PBEsol run on AuWTi2 (Ama2, #40) finished: K_0 = 195 GPa
EAM (force field) run on Ag3CuTi4Zr4 (I4mm, #107) (remark: doubtful: it relaxed to a cell whose proportions differ from the given one's by over 8%) finished: K_0 = 117 GPa
PET-OMat-S (machine-learned potential) run on Sc3FeGa3Sn2 (P-62m) finished: K_0 = 74 GPa
r2SCAN+rVV10 run on Gd10C4Cl17 (P-1, #2) finished: K_0 = 29 GPa